Computed values

| Crystal | Symmetry | System | Functional | Result |
|---|---|---|---|---|
| MnAg₂Au₂ | C2/m, No. 12 | double counting: following, bands: r2scan, kelvin: 600 | r2SCAN+DMFT at 600 K | magnetic-ion contribution to the states at the poorer edge of the DMFT gap (0 if there is no gap or a wide band sets it) 0.00 % |
| Cr₃Fe₃Si₂B | P6̄2m, No. 189 | double counting: fixed, bands: r2scan, kelvin: 600 | r2SCAN+DMFT at 600 K with a fixed double counting | magnetic-ion contribution to the states at the poorer edge of the DMFT gap (0 if there is no gap or a wide band sets it) 0.00 % |
| Mn2N3 | P-3m1 | double counting: following, bands: pbesol, kelvin: 600 | PBEsol+DMFT at 600 K | magnetic-ion contribution to the states at the poorer edge of the DMFT gap (0 if there is no gap or a wide band sets it) 0.00 %; mean long-time local moment on manganese in dynamical mean-field theory 0.30 μB |
| Ti₈C₃N₂ | C2/m, No. 12 | - | r2SCAN+DMFT at 600 K with a fixed double counting | magnetic-ion contribution to the states at the poorer edge of the DMFT gap (0 if there is no gap or a wide band sets it) 0.00 % |